KScTi<sub>2</sub>O<sub>6</sub> [Pc, monoclinic]; r²SCAN+U; unit cell volume (20 atoms) 227.4 Å³
CdBe2O3 [R-3c]; DFT-r2SCAN; unit cell volume (hexagonal axes, Z = 6) 431.6 Å³
Ba<sub>2</sub>AgGa<sub>2</sub>O<sub>6</sub> [C2/m, monoclinic]; DFT-PBEsol; unit cell volume 385.2 Å³; number of formula units Z 2
ordered In<sub>0.5</sub>Al<sub>0.5</sub>P<sub>0.75</sub>As<sub>0.25</sub> [P3m1, trigonal]; DFT-PBEsol; unit cell volume 187.6 Å³; number of atoms in the cell 8